Calculated properties

At the DD-r2SCANH level, ordered CsCl<sub>0.25</sub>Br<sub>0.75</sub> (space group Pm-3m) (using the Fr<sub>4</sub>ClBr<sub>3</sub> cell parameters) shows a theoretical VBM–CBM gap of 7.5 eV. At the LDA level, Cu<sub>3</sub>In (space group P6<sub>3</sub>/mmc) shows a theoretical VBM–CBM gap of 0.0 eV. At the LAK level, TiW<sub>3</sub> (space group Immm) shows a theoretical VBM–CBM gap of 0.0 eV. At the HSE06 level, CsCu<sub>3</sub>Te<sub>3</sub> (space group Cmcm) shows a theoretical VBM–CBM gap of 0.0 eV. At the r²SCAN level, La<sub>2</sub>Ti<sub>2</sub>SiO<sub>9</sub> (space group C2/m) shows a theoretical VBM–CBM gap of 3.1 eV. At the HSE06 level, C<sub>14</sub>H<sub>16</sub>CdN<sub>10</sub>O<sub>8</sub> (space group P-1) shows a theoretical VBM–CBM gap of 4.0 eV. According to GFN1-xTB (tight binding), ordered W<sub>0.25</sub>Mo<sub>0.75</sub>Se<sub>2</sub> (space group P-6m2) (remark: doubtful: it relaxed to a cell whose proportions differ from the given one's by over 8%) has a theoretical VBM–CBM gap of 1.0 eV. At the r2SCANh level, SrScPO (space group Pmc2<sub>1</sub>) shows a theoretical VBM–CBM gap of 2.2 eV. According to r²SCAN, InAs<sub>3</sub>O<sub>9</sub> (space group P2<sub>1</sub>/c) has a theoretical VBM–CBM gap of 3.5 eV. At the HSE06 level, CaMg2Sb2 (space group P-3m1) shows a theoretical VBM–CBM gap of 1.3 eV. At the GW (G0W0 from r2SCAN) level, palmierite-type barium phosphate shows a theoretical VBM–CBM gap of 8.3 eV. At the r2SCAN+rVV10 level, Bi<sub>4</sub>(P<sub>2</sub>Se<sub>6</sub>)<sub>3</sub> (space group P-1) shows a theoretical VBM–CBM gap of 1.6 eV.